[PBEsol+DMFT] CaFe2Si2 (I4/mmm), (101) surface, 3.6 Å film: coefficient of the T-linear term in the electronic heat capacity = 92.50 mJ/(mol K²)
[PBEsol+DMFT] Zn₃CoN (P4/mmm, #123), +1% uniaxial strain along [001]: coefficient of the T-linear term in the electronic heat capacity = 9.540 mJ/(mol K²)
[PBEsol+DMFT] MgSc₂TiO (P4/mmm, #123), on the lattice of MgSc2ZrO: coefficient of the T-linear term in the electronic heat capacity = 16.160 mJ/(mol K²)
[PBEsol+DMFT] VFeRhPt (Pmmm, #47): coefficient of the T-linear term in the electronic heat capacity = 31.160 mJ/(mol K²)
[PBEsol+DMFT] ZrAlNi₆ (P4/mmm, #123): coefficient of the T-linear term in the electronic heat capacity = 18.976 mJ/(mol K²)
[PBEsol+DMFT] WRu2Si (P4/mmm): coefficient of the T-linear term in the electronic heat capacity = 5.388 mJ/(mol K²)
[PBEsol+DMFT] Rh3AsP (I212121): coefficient of the T-linear term in the electronic heat capacity = 6.325 mJ/(mol K²)
[PBEsol+DMFT] CuIrCoSn (F4̄3m, #216): coefficient of the T-linear term in the electronic heat capacity = 7.488 mJ/(mol K²)
[PBEsol+DMFT] ZrCo₆P₄ (P6̄m2, #187), +1.2% biaxial strain in the (10-10) plane: coefficient of the T-linear term in the electronic heat capacity = 26.04 mJ/(mol K²)
[PBEsol+DMFT] Ti₂PtAl₃ (P6₃/mmc, #194): coefficient of the T-linear term in the electronic heat capacity = 22.368 mJ/(mol K²)
[PBEsol+DMFT] Rh2AuAl (P4/mmm): coefficient of the T-linear term in the electronic heat capacity = 12.828 mJ/(mol K²)
[PBEsol+DMFT] NiSiGe (Pmn2₁, #31), on the lattice of PtSiGe: coefficient of the T-linear term in the electronic heat capacity = 3.450 mJ/(mol K²)